Formula	Space group	Case	Functional	Remark	Result
FeNbMoO6	P42nm	-	r2SCAN+U	-	⟨μ_spin(Fe)⟩ including induced moments 4 Bohr magnetons; ⟨μ_spin(Mo)⟩ including induced moments 1 Bohr magnetons
Sr2SnPbSi	Pm	+2.4% biaxial strain in the (010) plane, other dimensions held	HSE	without LO-TO splitting	highest phonon wavenumber at q = 0 (without LO–TO splitting) 272 cm⁻¹
TaMoCuPt intermetallic	Pmmm	lattice fixed to that of TaMoIrPt	r²SCAN	-	electronic density of states near the Fermi level (within about 0.2 eV) 0.763 states/eV per atom; average v_F 4.293 10⁵ m/s; intraband plasma frequency ω_p (isotropic average) 5.661 eV; ⟨ρλ⟩ (orientational average) 8.504 10⁻¹⁶ Ω m²
nickel aluminum arsenide (Ni₆AlAs)	P4/mmm	-	r²SCAN	-	formation energy per atom -0.29 eV per atom
CsInMo2O8	P-3m1	-	HSE06+BSE	-	ground-state direct-exciton binding energy 2.521 eV; E_opt (first bright exciton) 3.973 eV; BSE refractive index at 589 nm 1.785
barium yttrium oxide (Ba₂Y₂O₅)	P4/mmm	holes	r2SCAN + SOC	-	Seebeck coefficient α for a doping density of 1e+18/cm³ at room temperature 591 uV/K; Seebeck coefficient α for a doping density of 1e+19/cm³ at room temperature 393 uV/K; Seebeck coefficient α for a doping density of 1e+20/cm³ at room temperature 197 uV/K; Seebeck coefficient α for a doping density of 1e+21/cm³ at room temperature 82 uV/K
Zn2SiO4	R-3	-	r²SCAN	-	shear modulus G 36 GPa; Young's modulus E 99 GPa
Ge(TeO3)2	P21/c	interstitial Ge, in the growth that favours it most	r2SCAN with HSE06 band edges	further charges may be stable	E_f(q = +4, E_F = E_VBM) -3.02 eV; E_f(q = +3, E_F = E_VBM) -1.77 eV; E_f(q = +2, E_F = E_VBM) -1.27 eV; E_f(q = +1, E_F = E_VBM) 1.44 eV; E_f(q = 0, E_F = E_VBM) 4.29 eV
barium calcium americium oxide (Ba₂CaAmO₆)	P2₁/c	-	r²SCAN	-	Am magnetic moment 3.20 Bohr magnetons
cesium potassium cobalt hydride (CsK₂CoH₆)	R-3	-	r2SCAN + SOC	-	r²SCAN bandgap including SOC 2.51 eV
Y2SiO5	P21/c	holes	HSE06 + SOC	-	Seebeck coefficient α for a doping density of 1e+18/cm³ at room temperature 704 uV/K; Seebeck coefficient α for a doping density of 1e+19/cm³ at room temperature 506 uV/K; Seebeck coefficient α for a doping density of 1e+20/cm³ at room temperature 307 uV/K; Seebeck coefficient α for a doping density of 1e+21/cm³ at room temperature 111 uV/K
Ga₂Na₆As₃P	Cm	lattice fixed to that of Na₆Al₂As₃P	GGA-PBEsol	doubtful	one-third of the trace of the high-frequency dielectric tensor 9.016; long-wavelength refractive index n_∞ averaged over polarisation directions 3.003